DFT results

[PBEsol] tetragonal HfSi₄Ta₅ (P4/m, tetragonal): volume of the conventional unit cell = 157.4 Å³, number of atoms in the cell = 10